First-principles data

Compound & Space group & Functional & Magnetic moment [μB per formula unit] \\
\hline
BaInSn & P3m1 & r2SCAN meta-GGA & 0.00 \\